Simulation summary

We ran DFT (r2SCAN) on LaSr2Si (I4/mmm, no. 139) and found that its unit cell volume (16 atoms) is 621.0 Å³ and its volume per atom is 38.81 Å³. When Ti2GaC (R3m) is calculated with DFT (PBEsol), the unit cell volume (hexagonal axes, 12 atoms) is 160.3 Å³. When Hf2Sr3BaSe8 (Pm, no. 6) is calculated with DFT (r2SCAN), the unit cell volume is 442.4 Å³ and the number of formula units Z is 1. When Al5As3Sb2 (I-4m2, no. 119) is calculated with DFT (PBEsol), the volume of the unit cell is 504.9 Å³ and the number of atoms in the cell is 20. When SbAsP6 (R3, no. 146) is calculated with r²SCAN-L, the cell volume V (hexagonal axes, Z = 3) is 529.6 Å³ and the volume per atom is 22.07 Å³. When HgCsCl3 (I4/mcm, no. 140) is calculated with r²SCAN+rVV10, the unit cell volume is 602.0 Å³ and the number of formula units Z is 4. We ran SevenNet-0 (machine-learned potential) on Ba6O5F (C2/m, no. 12) and found that its unit cell volume (Z = 2) is 543.5 Å³. We ran DFT (r2SCAN) on orthorhombic ZnSiN2 (Pna2_1, no. 33) and found that its unit cell volume (16 atoms) is 164.7 Å³. We ran MACE-MPA-0 (a learned potential that was trained on PBE), at its own relaxed structure and not DFT's on NiLu (Pnma, no. 62) and found that its cell volume V is 150.4 Å³ and its number of atoms in the cell is 8. When RbCaSbCl6 (P312) is calculated with hybrid DFT (HSE06), the cell volume V is 312.5 Å³ and the number of formula units Z is 1. We ran DFT (PBE) on Ca11Zn4Fe2As12 (C2/m) and found that its volume of the conventional unit cell is 1337 Å³ and its number of atoms in the cell is 58. When Ag3HSe2O8 (P1, no. 1) is calculated with DFT (r2SCAN), the unit cell volume is 191.9 Å³ and the number of atoms in the cell is 14. We ran SCAN on NbCo2Si (Fm-3m) and found that its unit cell volume (16 atoms) is 201.5 Å³. When brookite TiO2 (Pbca, no. 61) is calculated with DFT (PBEsol), the conventional cell volume (Z = 8) is 254.5 Å³. We ran DFT (r2SCAN) on Al3Mn4Si4 (I4/mmm, no. 139) and found that its unit cell volume is 258.5 Å³ and its number of atoms in the cell is 22. We ran PBEsol+D3 on Cd2SrBaCs4As4 (I-42m, no. 121) and found that its cell volume is 830.3 Å³, its number of formula units Z is 2 and its volume per atom is 34.59 Å³. When Ga3SeS2 (C2/m) is calculated with PBE+D3(BJ), the volume of the conventional unit cell (Z = 4) is 542.5 Å³ and the volume per atom is 22.61 Å³. When PbTiLa (P6_3/mmc, no. 194) is calculated with DFT (PBEsol), the cell volume V is 146.5 Å³, the number of formula units Z is 2 and the volume per atom is 24.41 Å³. When Co4Ca4B3C (I4mm, no. 107) is calculated with SevenNet-0 (machine-learned potential), the cell volume is 417.0 Å³, the number of atoms in the cell is 24 and the volume per atom is 17.38 Å³. When Mg6In2N (Fm-3m) is calculated with r²SCAN+SOC, the unit cell volume (36 atoms) is 689.3 Å³. We ran hybrid DFT (HSE06) on Ga2B2O5 (C2/c, no. 15) and found that its cell volume V is 493.9 Å³, its number of formula units Z is 4 and its volume per atom is 13.72 Å³. We ran optPBE-vdW on Nb4SiGe3Se4 (I-42m) and found that its volume of the conventional unit cell is 476.6 Å³ and its number of atoms in the cell is 24. We ran DFT (PBEsol) on Hf2N2Se (Immm, no. 71) and found that its unit cell volume (10 atoms) is 172.8 Å³. When rock-salt NaCl (Fm-3m) is calculated with DFT (r2SCAN), the volume of the conventional unit cell (8 atoms) is 177.4 Å³.